formula, symmetry, system, method, remark, result
AcSF, P4/nmm, Ac vacancy (V_Ac), r2SCAN with HSE06 band edges, further charges may be stable, 300 K emission peak width (FWHM) for capture of a CBM electron by the -2 charge state 0.51 eV
Mg3TeSe2, Cc, Te interstitial (Te_i), r2SCAN+rVV10 with HSE06 band edges, -, 300 K emission peak width (FWHM) for capture of a CBM electron by the +2 charge state 0.49 eV
Ga2SiS, I-42d, S vacancy (V_S), r2SCAN with HSE06 band edges, further charges may be stable, "spectral width of the emission at T = 300 K (h⁺ capture, initial q = -2) 0.26 eV"
CeHf3O8, P-1, "Ce on the Hf site (Ce_Hf), 2i site at (0.22, 0.71, 0.48)", r2SCAN with HSE06 band edges, further charges may be stable, 300 K emission peak width (FWHM) for capture of a CBM electron by the +3 charge state 0.56 eV
h-BN, P63/mmc, interstitial Ta, hybrid DFT (HSE06), -, "spectral width of the emission at T = 300 K (h⁺ capture, initial q = 0) 0.56 eV"
RbSmO2, R-3m, O interstitial (O_i), r2SCAN with HSE06 band edges, -, "spectral width of the emission at T = 300 K (h⁺ capture, initial q = -2) 0.65 eV"
chalcopyrite GaAlAs2, I-42d, Ga vacancy (V_Ga), r2SCAN with HSE06 band edges, -, "spectral width of the emission at T = 300 K (h⁺ capture, initial q = -3) 0.23 eV"
MoO3-II, P2_1/m, "substitutional S impurity at the O site (S_O), Wyckoff 2e, x = 0.6, y = 0.25, z = 0.18", r2SCAN+rVV10 with HSE06 band edges, -, 300 K emission peak width (FWHM) for capture of a CBM electron by the +4 charge state 0.28 eV
MgSi2B12, Pnma, H interstitial (H_i), r2SCAN with HSE06 band edges, -, "spectral width of the emission at T = 300 K (h⁺ capture, initial q = -1) 0.36 eV"
ErMoO4Cl, C2/m, Zr on Er's site, r2SCAN with HSE06 band edges, further charges may be stable, "spectral width of the emission at T = 300 K (h⁺ capture, initial q = 0) 0.72 eV"
Bi2MgO4, C2/m, interstitial Mg, r2SCAN with HSE06 band edges, further charges may be stable, "spectral width of the emission at T = 300 K (h⁺ capture, initial q = +1) 0.47 eV"
In2S3, I41/amd, "Mg on In's site, site 8e at 0 0.25 0.2", r2SCAN with HSE06 band edges, -, 300 K emission peak width (FWHM) for capture of a CBM electron by the 0 charge state 0.49 eV
CuMgInTe3, Cm, Sn on In's site, r2SCAN+rVV10 with HSE06 band edges, -, "spectral width of the emission at T = 300 K (h⁺ capture, initial q = 0) 0.24 eV"
Hf2ON2, I4/mmm, O vacancy (V_O), r2SCAN with HSE06 band edges, further charges may be stable, "spectral width of the emission at T = 300 K (h⁺ capture, initial q = 0) 0.39 eV"
pyrite-type GeN2, -, substitutional Si impurity at the N site (Si_N), r2SCAN with HSE06 band edges, -, 300 K emission peak width (FWHM) for capture of a CBM electron by the 0 charge state 0.40 eV
InGaS3, Cmc2_1, substitutional Mg impurity at the In site (Mg_In), r2SCAN+rVV10 with HSE06 band edges, further charges may be stable, 300 K emission peak width (FWHM) for capture of a CBM electron by the 0 charge state 0.40 eV
Sr2YAg5S6, C2/m, substitutional Zr impurity at the Y site (Zr_Y), r2SCAN with HSE06 band edges, further charges may be stable, "spectral width of the emission at T = 300 K (h⁺ capture, initial q = 0) 0.35 eV"
Zn3WN4, Pmn21, "Mn on Zn's site, site 4b at 0.25 0.33 0.5", r2SCAN with HSE06 band edges, -, 300 K emission peak width (FWHM) for capture of a CBM electron by the +1 charge state 0.49 eV
Mg2SeS, P3m1, "substitutional Mn impurity at the Mg site (Mn_Mg), Wyck. 1b, frac. coords. 1/3 2/3 0.48", r2SCAN with HSE06 band edges, -, 300 K emission peak width (FWHM) for capture of a CBM electron by the +1 charge state 0.37 eV
scheelite-type HfGeO4, -, substitutional Cl impurity at the O site (Cl_O), r2SCAN with HSE06 band edges, -, "spectral width of the emission at T = 300 K (h⁺ capture, initial q = -1) 0.84 eV"
RhGeTe3, R-3, Br on Te's site, r2SCAN+rVV10 with HSE06 band edges, -, 300 K emission peak width (FWHM) for capture of a CBM electron by the 0 charge state 0.21 eV
SnSiSe3, P21/c, interstitial Si, r2SCAN+rVV10 with HSE06 band edges, further charges may be stable, 300 K emission peak width (FWHM) for capture of a CBM electron by the +2 charge state 0.43 eV
barite-type SrSO4, -, Cu interstitial (Cu_i), r2SCAN with HSE06 band edges, -, 300 K emission peak width (FWHM) for capture of a CBM electron by the +2 charge state 0.88 eV
SrAl2S4, Fddd, "substitutional Si impurity at the Al site (Si_Al), 32h position, fractional coordinates 0.12, 0.26, 0.75", r2SCAN with HSE06 band edges, further charges may be stable, "spectral width of the emission at T = 300 K (h⁺ capture, initial q = -1) 0.74 eV"